According to r2SCAN+rVV10, ScPSe3 [R-3, no. 148] has a PDOS(E_F) of scandium 3d orbitals per eV per atom of Sc of 0.44, a PDOS(E_F) of phosphorus 3p orbitals per eV per atom of P of 0.23 and a PDOS(E_F) of selenium 4p orbitals per eV per atom of Se of 0.30.